First-principles data

DFT-r2SCAN run on CaCrTeO₆ in P3̄1c, No. 163 finished: vibrational entropy (50 K) = 8.1 J/(mol K), vibrational entropy (100 K) = 34.2 J/(mol K), vibrational entropy (200 K) = 96.3 J/(mol K), vibrational entropy (298 K) = 153.9 J/(mol K), vibrational entropy (600 K) = 284.4 J/(mol K), vibrational entropy (1000 K) = 392.4 J/(mol K)
DFT-r2SCAN run on LaIrGa in Pnma, No. 62 finished: energy above hull = 0.0 meV/atom, cohesive energy = 5.48 eV/atom, states at Fermi level = 0.62 per eV per atom, unenhanced Sommerfeld coefficient = 4.41 mJ/(mol K²), density = 10.64 g/cm³, formation energy with spin-orbit coupling = -0.839 eV/atom
r2SCAN+rVV10 run on GaAl₃Sb₄ in P4̄3m, No. 215 finished: vibrational entropy (50 K) = 38.4 J/(mol K), vibrational entropy (100 K) = 100.0 J/(mol K), vibrational entropy (200 K) = 199.2 J/(mol K), vibrational entropy (298 K) = 269.6 J/(mol K), vibrational entropy (600 K) = 402.4 J/(mol K), vibrational entropy (1000 K) = 503.2 J/(mol K)
PBEsol+DMFT run on TaRu in Cmmm, No. 65 finished: electronic heat capacity coefficient γ = 4.438 mJ/(mol K²)
DFT-r2SCAN run on A15 Mo3Pt in Pm-3n finished: mean linear thermal expansion coefficient at 300 K = 7.194 10⁻⁶/K, mean Grüneisen parameter at 300 K = 2.362, heat capacity at constant pressure at 300 K = 98.80 J/(mol K), entropy at 298.15 K = 140.08 J/(mol K)
PBEsol+DMFT run on MgAu₂CoC in P4/mmm, No. 123 finished: electronic heat capacity coefficient γ = 21.130 mJ/(mol K²)
DFT-r2SCAN run on Nb14MoZn in P4/mmm finished: energy above hull = 35 meV/atom, cohesive energy = 6.08 eV/atom, states at Fermi level = 1.07 per eV per atom, unenhanced Sommerfeld coefficient = 40.3 mJ/(mol K²), density = 8.59 g/cm³
PET-OMAD-S (machine-learned potential) run on CaMgTe2 in R-3m finished: entropy at 298.15 K = 158.84 J/(mol K)
PBEsol+DMFT run on GaFe in Pm3̄m, No. 221 finished: electronic heat capacity coefficient γ = 13.782 mJ/(mol K²)
PBEsol+DMFT run on Hf3VN in Pm-3m finished: electronic heat capacity coefficient γ = 15.140 mJ/(mol K²)
r2SCAN+U+rVV10 run on Mn₅CrO₁₂ in C2/m, No. 12 finished: isochoric heat capacity (50 K) = 23 J/(mol K), isochoric heat capacity (100 K) = 77 J/(mol K), isochoric heat capacity (200 K) = 214 J/(mol K), isochoric heat capacity (298 K) = 308 J/(mol K), isochoric heat capacity (600 K) = 405 J/(mol K), isochoric heat capacity (1000 K) = 432 J/(mol K)
r2SCAN+rVV10 run on amorphous Ta₂O₅-TiO₂ (molar ratio 57.5:42.5) (remark: a learned potential made the glass) finished: vibrational entropy at 300 K = 2.37 k_B per atom, zero-point energy = 72.3 meV/atom